Calculated properties

With r2SCAN+rVV10, we obtain for trigonal CuMgMnPtSe₄ (P3m1, trigonal) a volume of 19.1 Å³ per atom.